Calculated properties

the ZrSiTe–α-In₂Se₃ monolayer (octahedral In down) interface was studied in r²SCAN+rVV10 with HSE06 band edges (remark: this method failed a lab check: a barrier's change between two contacts, against spectra), where its n-SBH equals -0.085 eV and its p-SBH equals 1.623 eV. Within r²SCAN+rVV10 with HSE06 band edges, Cr(110) in contact with β-YF3-type YF₃(111) is found to have an n-SBH of 3.58 eV. Within r²SCAN+rVV10 with HSE06 band edges, monolayer MoSSe (Se side down) on HfTe2 (remark: this method failed a lab check: a barrier's change between two contacts, against spectra) is found to have an n-SBH of 1.207 eV and a p-SBH of 0.74 eV. Within r²SCAN+rVV10 with HSE06 band edges, a film of Pt(111) on SiO₂(001) [I4̄2d], fit 4 (remark: this method failed a lab check: a barrier's change between two metals on one substrate) is found to have an n-SBH of 4.17 eV and a p-SBH of 3.66 eV. Experimentally, Pt on SiO2 (amorphous) has a Schottky barrier for electrons of 4.4 eV (film).